{"formula": "YScIn2N4", "sg": "R3m", "xc": "PBEsol", "Debye temperature from elastic constants [K]": 561.4}
{"formula": "ordered Ge0.75Si0.25", "sg": "P-4m2", "case": "+1.5% uniaxial deformation along [001]", "xc": "PBEsol", "Debye temperature from elastic constants [K]": 396.6}